First-principles data

Task: estimate the r2SCAN result for intermetallic LaRuRh (Imma).
Answer: unit-cell volume (12 atoms) 226.5 Å³ and volume per atom 18.87 Å³

Task: estimate the PET-MAD-S 1.6+D3(BJ) (machine-learned potential) result for Cs2NaGaH6 (cesium sodium gallium hydride) (Fm-3m).
Answer: unit cell volume 625.0 Å³, number of formula units Z 4 and volume per atom 15.63 Å³

Task: estimate the PBEsol result for V6C3N (R3).
Answer: volume of the conventional unit cell (hexagonal axes) 296.3 Å³, number of atoms in the cell 30 and volume per atom 9.877 Å³

Task: estimate the r2SCAN+rVV10 result for HfSn2O4 (hafnium tin oxide) (P4_2/mbc).
Answer: unit cell volume 473.2 Å³, number of atoms in the cell 28 and volume per atom 16.90 Å³

Q: What does r2SCAN give for intermetallic MgPd6Pt (P4/mmm)?
A: The unit cell volume (8 atoms) is 120.6 Å³.

Q: What does r2SCAN give for MgFeGe (magnesium iron germanide) (P4/nmm)?
A: The volume of the conventional unit cell (Z = 2) is 96.12 Å³ and the volume per atom is 16.02 Å³.

Task: estimate the r2SCAN result for Ti3Co2In3 (P-62m).
Answer: volume of the unit cell 133.2 Å³, number of atoms in the cell 8 and volume per atom 16.65 Å³

Task: estimate the r2SCAN result for intermetallic LiLaMg2 (Fm-3m).
Answer: unit-cell volume 426.6 Å³ and number of atoms in the cell 16

Q: What does HSE06 give for intermetallic BaIn6Pb2 (P4/mmm)?
A: The volume of the conventional unit cell is 276.6 Å³ and the number of atoms in the cell is 9.

Q: What does PBEsol give for ZrSSe (Pnma)?
A: The volume of the conventional unit cell (Z = 4) is 250.9 Å³.

Task: estimate the PBEsol result for spinel magnesium indate (Fd-3m).
Answer: volume of the conventional unit cell 717.7 Å³, number of formula units Z 8 and volume per atom 12.82 Å³

Q: What does r2SCAN give for SrPbLuTaO6 (R3)?
A: The unit cell volume (hexagonal axes) is 421.8 Å³ and the number of formula units Z is 3.

Q: What does HSE06 give for wurtzite BP (P63mc)?
A: The unit cell volume (4 atoms) is 46.32 Å³.

Q: What does rev-vdW-DF2 give for Ga8SnO12F4 (C2/m)?
A: The unit cell volume is 570.5 Å³ and the number of atoms in the cell is 50.

Q: What does SevenNet-l3i5 (machine-learned potential) give for MnPt2Pd9 (P-3m1)?
A: The unit cell volume (12 atoms) is 183.4 Å³.

Q: What does r2SCAN give for intermetallic TiPt4 (R-3m)?
A: The volume of the unit cell (hexagonal axes) is 230.0 Å³, the number of formula units Z is 3 and the volume per atom is 15.34 Å³.

Q: What does MACE-MPA-0+D3(BJ) (machine-learned potential) give for Se5S (C2) (remark: doubtful: it relaxed to a cell whose proportions differ from the given one's by over 8%)?
A: The unit cell volume is 339.1 Å³ and the number of atoms in the cell is 12.

Task: estimate the r2SCAN result for intermetallic CdTi2Mo (P4/mmm).
Answer: unit cell volume (4 atoms) 69.15 Å³

Q: What does r2SCAN+rVV10 give for Ag3Au3Ta2Te8 (silver gold tantalum telluride) (R3m)?
A: The cell volume (hexagonal axes, 48 atoms) is 1493 Å³.

Q: What does r2SCAN give for TiMoAs (titanium molybdenum arsenide) (P-62m)?
A: The unit cell volume is 139.3 Å³ and the number of atoms in the cell is 9.

Task: estimate the PBEsol result for Ag6Si2O7 (silver disilicate) (P2/c).
Answer: volume of the unit cell 393.4 Å³ and number of formula units Z 2

Q: What does vdW-DF3-opt2 give for Ba4B11O20F (Cmc2_1)?
A: The volume of the unit cell (144 atoms) is 1732 Å³ and the volume per atom is 12.03 Å³.

Q: What does SCAN+rVV10 give for CdGa2Se4 (cadmium selenogallate) (P-42m)?
A: The volume of the conventional unit cell is 178.4 Å³ and the number of atoms in the cell is 7.

Q: What does RPBE give for Pd2Au3Cu2Si3 (palladium gold copper silicide) (P2/m)?
A: The cell volume (10 atoms) is 163.8 Å³ and the volume per atom is 16.38 Å³.

Q: What does r2SCAN give for Y6UO12 (yttrium uranium oxide) (R-3)?
A: The unit cell volume (hexagonal axes) is 802.6 Å³ and the number of atoms in the cell is 57.

Q: What does r2SCAN give for intermetallic VPd2Au (Cmcm) (remark: not the ground state)?
A: The volume of the conventional unit cell is 244.4 Å³ and the number of formula units Z is 4.

Q: What does PBE give for In3AlP4 (Amm2)?
A: The unit cell volume is 398.6 Å³ and the number of formula units Z is 2.

Q: What does HSE06 give for intermetallic Au4Cu2Zn3 (C2/m)?
A: The cell volume is 275.6 Å³ and the number of formula units Z is 2.

Q: What does r2SCAN give for Al2Tl2OSe3 (P3m1)?
A: The unit cell volume is 165.3 Å³, the number of formula units Z is 1 and the volume per atom is 20.66 Å³.

Q: What does mBEEF give for VIrSi (vanadium iridium silicide) (F-43m)?
A: The unit cell volume (Z = 4) is 183.5 Å³ and the volume per atom is 15.30 Å³.

Q: What does PBE give for HfNbN2 (hafnium niobium nitride) (P-6m2)?
A: The volume of the unit cell is 44.82 Å³, the number of atoms in the cell is 4 and the volume per atom is 11.21 Å³.

Task: estimate the PET-OMAD-S (machine-learned potential) result for CdZn5STe5 (Cm).
Answer: unit cell volume 656.7 Å³, number of atoms in the cell 24 and volume per atom 27.36 Å³